Calculated properties

Ge2PdPtTi2 (P-4m2) was studied in HSE06, where its cell volume (Z = 1) equals 103.5 Å³.
Within r²SCAN, GaMg2N4Nb (Pmn2_1) is found to have a cell volume of 202.2 Å³ and a number of atoms in the cell of 16.
Within r²SCAN, CO6Si2 (I4_1/amd) is found to have a cell volume of 976.3 Å³, a number of formula units Z of 8 and a volume per atom of 13.56 Å³.
Cl5CsGaK (Imm2) was studied in PBEsol, where its cell volume (Z = 2) equals 500.1 Å³.
OsO2 (osmium dioxide) (P2_1) was studied in PBEsol, where its cell volume (Z = 6) equals 185.2 Å³.
BiCuS2 (P3m1) was studied in PBE, where its cell volume equals 96.26 Å³, its number of formula units Z equals 1 and its volume per atom equals 24.07 Å³.
Within r2SCAN+D4, delafossite copper indium oxide is found to have a cell volume (hexagonal axes, 12 atoms) of 162.7 Å³.
Within PBEsol, AlCN2Nb2 (I4mm) is found to have a cell volume of 121.5 Å³ and a number of formula units Z of 2.
Within r²SCAN, NaV4O8 (Cm) is found to have a cell volume of 284.2 Å³ and a number of formula units Z of 2.
Within PET-OMAD-S (machine-learned potential), LaY (P4/mmm) is found to have a cell volume (2 atoms) of 65.13 Å³ and a volume per atom of 32.57 Å³.
AlLuN3Sc (Imm2) was studied in LDA, where its cell volume equals 129.2 Å³, its number of formula units Z equals 2 and its volume per atom equals 10.77 Å³.
CaFNSr (R3m) was studied in LDA, where its cell volume (hexagonal axes, Z = 3) equals 196.7 Å³ and its volume per atom equals 16.39 Å³.
Y3AsS3 (Pm-3m) was studied in r²SCAN, where its cell volume (7 atoms) equals 175.1 Å³.
Within PBEsol, Mg5Ti3 (Pmmm) is found to have a cell volume of 155.9 Å³ and a number of atoms in the cell of 8.
RhSSb (P2_13) was studied in PBEsol, where its cell volume equals 216.8 Å³ and its number of formula units Z equals 4.
B16BaO48Sr7Zr8 (R-3) was studied in r2SCAN0, where its cell volume (hexagonal axes) equals 2933 Å³ and its number of formula units Z equals 3.